1. orthorhombic Ti$_4$Zn$_3$Ga (Pmmm): GGA-PBEsol total magnetic moment 0.00 μB per formula unit